{"formula": "Ca2PN3", "sg": "Cmc2_1", "xc": "r2SCAN meta-GGA", "unit cell volume (Z = 4) [Å³]": 331.0}
{"formula": "K2NbAsO6", "sg": "Fm-3m", "xc": "DFT (PBEsol)", "volume of the unit cell [Å³]": 457.0, "number of atoms in the cell": 40}
{"formula": "gallium orthoniobate", "sg": "Cmcm", "xc": "r2SCAN+D3(BJ)", "cell volume (Z = 4) [Å³]": 296.6}
{"formula": "RbCuGeF6", "sg": "P312", "xc": "PBE0", "unit cell volume [Å³]": 156.7, "number of formula units Z": 1}
{"formula": "nickel disilicide", "sg": "I4/mcm", "xc": "GFN1-xTB (tight binding)", "unit cell volume (12 atoms) [Å³]": 174.9}
{"formula": "caesium metaborate", "sg": "Cmc2_1", "xc": "r2SCAN meta-GGA", "volume of the unit cell (Z = 4) [Å³]": 293.9}
{"formula": "NaCl-type cadmium(II) selenide", "xc": "PET-MAD-S 1.6 (machine-learned potential)", "cell volume [Å³]": 183.4, "number of formula units Z": 4}
{"formula": "NiZnGa2", "sg": "P-3m1", "xc": "DFT (PBEsol)", "unit-cell volume [Å³]": 61.85, "number of formula units Z": 1, "volume per atom [Å³]": 15.46}
{"formula": "BaPt3Cu2", "sg": "P6/mmm", "xc": "HSE06 hybrid DFT", "conventional cell volume (Z = 1) [Å³]": 109.0}
{"formula": "mercury(II) sulfate", "sg": "Pmn2_1", "xc": "r2SCAN+rVV10", "unit-cell volume (12 atoms) [Å³]": 150.8}
{"formula": "NiAs-type nickel bismuthide", "xc": "r2SCAN meta-GGA", "unit cell volume (4 atoms) [Å³]": 76.92}
{"formula": "C15 CaNi2", "xc": "r2SCAN meta-GGA", "unit-cell volume (24 atoms) [Å³]": 361.0}
{"formula": "TlCu3Se2", "sg": "C2/m", "xc": "r2SCAN+rVV10", "cell volume V [Å³]": 459.8, "number of formula units Z": 4}
{"formula": "hexagonal close-packed columbium", "xc": "ADP (force field)", "remark": "doubtful: it relaxed to a cell whose proportions differ from the given one's by over 8%", "cell volume [Å³]": 34.48, "number of atoms in the cell": 2}
{"formula": "AlB2-type scandium diboride", "xc": "MS2", "unit cell volume (3 atoms) [Å³]": 29.88}
{"formula": "Sr2Nb2O7", "sg": "Cmc21", "xc": "r2SCAN+D3", "unit cell volume [Å³]": 602.8, "number of formula units Z": 4, "volume per atom [Å³]": 13.70}
{"formula": "Ca2Cr3O8", "sg": "C2/m", "xc": "PET-OMat-S (machine-learned potential)", "unit cell volume (26 atoms) [Å³]": 316.3}
{"formula": "LaNi2Ga3", "sg": "Cmcm", "xc": "r2SCAN meta-GGA", "cell volume (24 atoms) [Å³]": 399.4, "volume per atom [Å³]": 16.64}
{"formula": "CaLa2TiO6", "sg": "C2/m", "xc": "r2SCAN+D3(BJ)-ATM", "cell volume V [Å³]": 269.2, "number of formula units Z": 2}
{"formula": "galena (PbS)", "sg": "Fm-3m", "xc": "PET-OMat-S (machine-learned potential)", "unit cell volume (Z = 4) [Å³]": 216.3}
{"formula": "Cu2ZnSnS2Se2", "sg": "C2", "xc": "r2SCAN meta-GGA", "unit cell volume (16 atoms) [Å³]": 342.3}
{"formula": "NpI3", "sg": "Cmcm", "xc": "r2SCAN+rVV10", "unit cell volume (16 atoms) [Å³]": 604.3}
{"formula": "Rh2AgZn3", "sg": "Cmmm", "xc": "BEEF-vdW", "unit cell volume (Z = 2) [Å³]": 176.7}
{"formula": "BaLa2U2O10", "sg": "R-3m", "xc": "r2SCAN meta-GGA", "volume of the unit cell (hexagonal axes, Z = 3) [Å³]": 658.8}